Calculated properties

At the r2SCAN level, FeMnV (space group P3m1, #156) shows a minimum V–Fe interatomic distance of 2.47 Å, a minimum V–Mn interatomic distance of 2.50 Å, a Fe–Fe nearest-neighbor distance of 2.52 Å and a minimum Mn–Fe interatomic distance of 2.53 Å.